Computed values

We ran r2SCAN, averaged at 300 K, over all directions on NaCd2InS4 (I-42m) and found that its average effective mass of holes is 1.02 m_e.

When Na2GeS3 (Cmc21) is calculated with r2SCAN, averaged at 300 K, over all directions, the average effective mass of holes is 1.51 m_e.

When gahnite (ZnAl<sub>2</sub>O<sub>4</sub>) is calculated with r2SCAN, averaged at 300 K, over all directions, the average effective mass of holes is 1.83 m_e.

We ran r2SCAN, averaged at 300 K, over all directions on CuAlP2S6 (R3) and found that its average effective mass of holes is 1.32 m_e.

When orthorhombic Ba<sub>2</sub>In<sub>2</sub>O<sub>5</sub> is calculated with r2SCAN, averaged at 300 K, over all directions, the average effective mass of holes is 0.75 m_e.